DFT results

Ca₂MnNi₄Ge₃ (P-4m2, tetragonal) by r²SCAN → states at the Fermi level 0.50 per eV per atom
CeNi5B2 (Immm) by r²SCAN → states at the Fermi level 0.54 per eV per atom
EuRh2Si2 (I4/mmm) by r²SCAN → states at the Fermi level 0.53 per eV per atom
Y2SnSi (Amm2) by r²SCAN → states at the Fermi level 0.46 per eV per atom